Within r²SCAN+rVV10, ThPo₂ (P3̄m1, #164) is found to have a distance to the next valence band of 0.13 eV. a tetragonal Mn₂Au(001)/cubic CdTe(100) stack was studied in r²SCAN+rVV10 (remark: this method failed a lab check: work of separation), where its work of separation equals 1.55 J/m².